DFT results

According to r2SCAN+rVV10, Pu3I3Cl5 (space group Amm2) has an absolute local spin moment on Pu including SOC of 4.83 Bohr magnetons and a net spin magnetic moment including spin–orbit interaction of 5.20 μB per formula unit.

At the r2SCAN+U level, NpCsI4 (space group C2/c, No. 15) shows an absolute local spin moment on Np including SOC of 3.71 Bohr magnetons and a net spin magnetic moment including spin–orbit interaction of 3.89 μB per formula unit.

According to r2SCAN, Yb2PtB2O6 (space group P-1, No. 2) has an absolute local spin moment on Yb including SOC of 0.68 Bohr magnetons, an absolute local spin moment on Pt including SOC of 0.17 Bohr magnetons and a net spin magnetic moment including spin–orbit interaction of 1.73 μB per formula unit.

According to r2SCAN, Au2PdTi2 (space group Cmcm, No. 63) has an absolute local spin moment on Ti including SOC of 0.74 Bohr magnetons.

According to r2SCAN, In2Pt9Rh (space group P4/mmm, No. 123) has an absolute local spin moment on Rh including SOC of 1.03 Bohr magnetons and a net spin magnetic moment including spin–orbit interaction of 2.29 μB per formula unit.

At the r2SCAN level, EuPt2(SO4)4 (space group C2/m) shows an absolute local spin moment on Eu including SOC of 6.18 Bohr magnetons, an absolute local spin moment on Pt including SOC of 0.21 Bohr magnetons and a net spin magnetic moment including spin–orbit interaction of 5.21 μB per formula unit.

At the r2SCAN level, MnCrHf (space group Pm, No. 6) shows an absolute local spin moment on Cr including SOC of 2.44 Bohr magnetons, an absolute local spin moment on Mn including SOC of 2.96 Bohr magnetons and a net spin magnetic moment including spin–orbit interaction of 0.08 μB per formula unit.

According to r2SCAN+rVV10, V2NiTe5 (space group Cmcm, No. 63) has an absolute local spin moment on V including SOC of 1.45 Bohr magnetons.

At the r2SCAN+U level, PuH2CP2O6 (space group C2/m, No. 12) shows an absolute local spin moment on Pu including SOC of 3.46 Bohr magnetons and a net spin magnetic moment including spin–orbit interaction of 3.85 μB per formula unit.

According to r2SCAN, IrGaO4 (space group P21/c, No. 14) has an absolute local spin moment on Ir including SOC of 0.38 Bohr magnetons.

According to r2SCAN+U, Sn2Cr3Fe3Li4O16 (space group P1, No. 1) has an absolute local spin moment on Fe including SOC of 3.94 Bohr magnetons.

According to r2SCAN+rVV10, NpAg2KCl8 (space group P-1, No. 2) has an absolute local spin moment on Ag including SOC of 0.18 Bohr magnetons, an absolute local spin moment on Np including SOC of 2.68 Bohr magnetons and a net spin magnetic moment including spin–orbit interaction of 1.88 μB per formula unit.

At the r2SCAN+rVV10 level, U2SrCs2S7 (space group I4/mmm, No. 139) shows an absolute local spin moment on U including SOC of 1.05 Bohr magnetons.

At the r2SCAN level, Ir6Ni2Mn (space group P-1, No. 2) shows an absolute local spin moment on Mn including SOC of 3.41 Bohr magnetons.

According to r2SCAN+rVV10, C4H8Cl2NpO3 (space group C2/c) has an absolute local spin moment on Np including SOC of 0.71 Bohr magnetons.

At the r2SCAN level, Pt3Ir2V3 (space group Immm, No. 71) shows an absolute local spin moment on Ir including SOC of 0.12 Bohr magnetons and a net spin magnetic moment including spin–orbit interaction of 0.65 μB per formula unit.

According to r2SCAN, AmSO5H (space group P21/c, No. 14) has an absolute local spin moment on Am including SOC of 5.32 Bohr magnetons and a net spin magnetic moment including spin–orbit interaction of 5.84 μB per formula unit.

According to r2SCAN, AlPt3Mn2 (space group Cmmm, No. 65) has an absolute local spin moment on Mn including SOC of 4.05 Bohr magnetons.

According to r2SCAN, Li2Ba2PuO6 (space group R-3m) has an absolute local spin moment on Pu including SOC of 0.00 Bohr magnetons.

At the r2SCAN level, IrRhMg2O8 (space group Cmmm, No. 65) shows an absolute local spin moment on Rh including SOC of 0.72 Bohr magnetons and a net spin magnetic moment including spin–orbit interaction of 1.97 μB per formula unit.

According to r2SCAN, TcTl2F6 (space group P-3m1, No. 164) has an absolute local spin moment on Tc including SOC of 1.72 Bohr magnetons.

According to r2SCAN, Ir2FeGa (space group Fm-3m) has an absolute local spin moment on Ir including SOC of 0.56 Bohr magnetons, an absolute local spin moment on Fe including SOC of 3.38 Bohr magnetons and a net spin magnetic moment including spin–orbit interaction of 4.49 μB per formula unit.

According to r2SCAN, AuP2O6 (space group C2/c, No. 15) has an absolute local spin moment on Au including SOC of 0.55 Bohr magnetons.

At the r2SCAN+U level, NpO5S (space group C2/c, No. 15) shows an absolute local spin moment on Np including SOC of 2.38 Bohr magnetons.

According to r2SCAN, SnGd2S5 (space group Pbam, No. 55) has an absolute local spin moment on Gd including SOC of 6.95 Bohr magnetons.

According to r2SCAN, Mn4Hf3P4 (space group Immm, No. 71) has an absolute local spin moment on Mn including SOC of 2.51 Bohr magnetons.

According to r2SCAN, MoAlSbO6 (space group P-31c, No. 163) has an absolute local spin moment on Mo including SOC of 1.12 Bohr magnetons.

According to r2SCAN+U, CsNpTaO6 (space group Imma) has an absolute local spin moment on Np including SOC of 0.97 Bohr magnetons.

According to r2SCAN+rVV10, LiCuPaTe3 (space group Cmcm) has an absolute local spin moment on Pa including SOC of 0.81 Bohr magnetons.

According to r2SCAN+U, GaNiTeO6 (space group P-31c, No. 163) has an absolute local spin moment on Ni including SOC of 1.77 Bohr magnetons.

According to r2SCAN, Mo2PuNaO8 (space group I-4, No. 82) has an absolute local spin moment on Pu including SOC of 4.24 Bohr magnetons and a net spin magnetic moment including spin–orbit interaction of 4.87 μB per formula unit.

At the r2SCAN level, ordered Hf0.5Zr1.5Co (space group Fmm2, No. 42) shows an absolute local spin moment on Co including SOC of 0.83 Bohr magnetons.